With r2SCAN+rVV10, we obtain for a neutral Cd vacancy in CdIn2Se4 (I-42m) (28-atom cell, from the pure elements) (remark: doubtful: the cell, or its vacuum, may be too small for this result) a formation energy of 3.09 eV.
With N12, we obtain for the neutral H interstitial in tetragonal AlPd6Y (P4/mmm, No. 123) (32-site supercell, all Δμ = 0 relative to the elemental phases) (remark: doubtful: it includes the strain energy of another functional's geometry) a formation energy of -0.39 eV.
Calculations on a neutral In vacancy (site 1 of 3) in monoclinic AlIn6ScN8 (C2/m, No. 12) (32-site supercell, all Δμ = 0 relative to the elemental phases) with GGA-PBEsol (remark: doubtful) yield a formation energy of 4.69 eV.
With r²SCAN, we obtain for a neutral Sc vacancy in thortveitite (Sc2Si2O7) (C2/m, No. 12) (at the Sc-rich extreme) a formation energy of 15.26 eV.
Calculations on a neutral Se vacancy in BiScSe (P4/nmm) (Se-rich) with r²SCAN yield a formation energy of 4.54 eV.
Calculations on the neutral O interstitial in trigonal PbCa2I6 (P-31m, No. 162) (27-site supercell, all Δμ = 0 relative to the elemental phases) with mBEEF (remark: doubtful: it includes the strain energy of another functional's geometry) yield a formation energy of -0.57 eV.
With r2SCAN+D3(BJ), we obtain for a neutral Te vacancy (next to 1 Hg and 3 Mg) in trigonal HgCd2MgTe4 (P3m1, No. 156) (32-site supercell, all Δμ = 0 relative to the elemental phases) (remark: doubtful: it includes the strain energy of another functional's geometry) a formation energy of 2.48 eV.
Calculations on a neutral Na interstitial in Na2ThF6 (P-31m) (27-atom cell, from the pure elements) with DFT-LDA (remark: doubtful: it includes the strain energy of another functional's geometry) yield a formation energy of 1.09 eV.